DFT results

1. orthorhombic C1 Co2 S1 [#31]: PET-OMat-S (machine-learned potential) unit cell volume (8 atoms) 88.85 Å³, volume per atom 11.11 Å³
2. Cu2ZnSnSeS3 [Cm]: HSE06 unit cell volume 335.4 Å³, number of atoms in the cell 16
3. Ba2SrV2O8 [R-3m]: r2SCAN unit cell volume (hexagonal axes, Z = 3) 601.0 Å³
4. Ga4Al3In3P4Sb6 [Cm]: r2SCAN unit cell volume (40 atoms) 1084 Å³
5. monoclinic Al3 B2 Ga1 P6 [#8]: PBE unit cell volume (24 atoms) 419.5 Å³, volume per atom 17.48 Å³
6. orthorhombic Ag5 Sn1 [#65]: PBEsol unit cell volume (Z = 2) 211.4 Å³, volume per atom 17.62 Å³
7. cubic Ag1 Au2 Zn1 [#225]: r2SCAN unit cell volume (16 atoms) 266.1 Å³, volume per atom 16.63 Å³
8. ZrNbVN3 [P-3m1]: MS-PBEl unit cell volume (Z = 2) 125.0 Å³
9. monoclinic Ge2 Lu1 O7 Sc1 [#5]: PBE unit cell volume 291.3 Å³, number of formula units Z 2
10. LaSc3As4S4 [Pm]: PBEsol unit cell volume (Z = 1) 231.4 Å³
11. cubic indium monoarsenide [#216]: GFN1-xTB (tight binding) unit cell volume (Z = 4) 225.4 Å³
12. monoclinic As1 F1 Mg1 O4 Pb1 [#15]: PBEsol unit cell volume (Z = 4) 426.4 Å³, volume per atom 13.33 Å³